compound, symmetry, theory, remark, energy of mixing from SrCa5Se6 and SrCd5Se6 in the C2/m structure [meV/atom]
SrCa2Cd3Se6, C2, DFT-HSE06, doubtful: it includes the strain energy of another functional's geometry, 18.68